formula; functional; areal energy density of the interface [J/m2]
NiGa/diamond(110) interface; DFT-r2SCAN; 3.98